Calculated properties

Within GGA-PBEsol, CaSr2Ba3O6 (No. 189) is found to have a unit-cell volume (12 atoms) of 212.0 Å³. YLaN2 (No. 123) was studied in GGA-PBEsol, where its volume of the conventional unit cell (Z = 1) equals 65.08 Å³ and its volume per atom equals 16.27 Å³. TiBi2MgO6 (No. 148) was studied in GGA-PBEsol, where its unit cell volume (hexagonal axes) equals 366.0 Å³, its number of formula units Z equals 3 and its volume per atom equals 12.20 Å³. Within GGA-PBEsol, InGa2Al (P4/mmm) is found to have a volume of the conventional unit cell (4 atoms) of 77.35 Å³. Within GGA-PBE, In3PAsSb (No. 8) is found to have a unit-cell volume of 367.5 Å³ and a number of formula units Z of 2. Within rigid-ion Morse (force field), ZnMgO2 (No. 123) is found to have a conventional cell volume (4 atoms) of 37.16 Å³ and a volume per atom of 9.290 Å³. Within PET-OMAD-S (machine-learned potential), AlIn2B3P3Sb3 (P31m) is found to have a unit cell volume (12 atoms) of 247.4 Å³. Ti2ZrHfGe4Si4 (No. 21) was studied in r²SCAN, where its conventional cell volume equals 385.0 Å³ and its number of formula units Z equals 2. Within r²SCAN, SnGe2SiS8 (No. 81) is found to have a conventional cell volume of 298.3 Å³ and a number of formula units Z of 1. ZrPd (Cmcm) was studied in r²SCAN, where its cell volume V equals 152.3 Å³ and its number of atoms in the cell equals 8. InZnPdBa (No. 160) was studied in DFT-LDA, where its unit-cell volume (hexagonal axes) equals 299.2 Å³, its number of atoms in the cell equals 12 and its volume per atom equals 24.93 Å³. Within r2SCAN+rVV10, NbF4 (No. 139) is found to have a volume of the conventional unit cell of 129.0 Å³, a number of atoms in the cell of 10 and a volume per atom of 12.90 Å³. MgCaSeS (No. 38) was studied in revTPSS, where its unit cell volume (Z = 4) equals 383.9 Å³. Y2AsBi (No. 129) was studied in PET-MAD-S 1.6 (machine-learned potential), where its unit cell volume (Z = 2) equals 257.5 Å³ and its volume per atom equals 32.19 Å³. Within GGA-PBE, NaLaZr2O6 (Pmma) is found to have a cell volume (Z = 2) of 274.7 Å³. Within r²SCAN, ZrSc4N4 (No. 87) is found to have a volume of the conventional unit cell (18 atoms) of 232.7 Å³. Cu4Y3 (No. 71) was studied in MS2, where its unit cell volume (14 atoms) equals 280.4 Å³. Sn3TiTeS7 (No. 6) was studied in r2SCAN+D3(BJ), where its cell volume equals 283.0 Å³ and its number of formula units Z equals 1. Within r2SCAN+SOC, Ga3MoZr4 (No. 140) is found to have a volume of the unit cell of 599.6 Å³ and a number of formula units Z of 4. Within PET-MAD-S 1.6 (machine-learned potential), In7AlAs8 (Pmmm) is found to have a unit-cell volume of 358.3 Å³ and a number of atoms in the cell of 16. Mg4Te3Se (No. 221) was studied in GGA-PBEsol, where its conventional cell volume equals 195.7 Å³, its number of atoms in the cell equals 8 and its volume per atom equals 24.47 Å³. Ba2BiSb2 (Immm) was studied in optB88-vdW, where its unit cell volume (10 atoms) equals 386.6 Å³. CeThO4 (P4/mmm) was studied in r²SCAN, where its unit-cell volume (Z = 1) equals 84.24 Å³ and its volume per atom equals 14.04 Å³. Within r²SCAN, Mo2Hf2C3 (No. 166) is found to have a cell volume V (hexagonal axes, 21 atoms) of 260.4 Å³. Sn2ZnPb2Te5 (No. 99) was studied in GGA-PBEsol, where its unit cell volume equals 296.4 Å³ and its number of atoms in the cell equals 10. Within PET-OMat-S (machine-learned potential), T′-La2PdO4 (I4/mmm) is found to have a unit-cell volume of 211.5 Å³ and a number of atoms in the cell of 14. Within vdW-DF-cx, CaRu2SiGe (I4mm) is found to have a unit cell volume (Z = 2) of 173.1 Å³ and a volume per atom of 17.31 Å³. Within r²SCAN, CdNa2SiO4 (No. 7) is found to have a unit cell volume of 218.7 Å³ and a number of atoms in the cell of 16. SnTiO4 (No. 30) was studied in PET-MAD-S 1.6 (machine-learned potential), where its cell volume equals 133.4 Å³ and its number of atoms in the cell equals 12. C12H15NO4 (No. 2) was studied in r2SCAN+rVV10, where its volume of the unit cell (64 atoms) equals 540.8 Å³. BiBa4Cl5 (No. 71) was studied in vdW-DF-C09, where its unit-cell volume equals 735.3 Å³ and its number of formula units Z equals 2. Within GGA-PBE, OsTa5Si2 (No. 140) is found to have a cell volume (Z = 4) of 529.3 Å³ and a volume per atom of 16.54 Å³.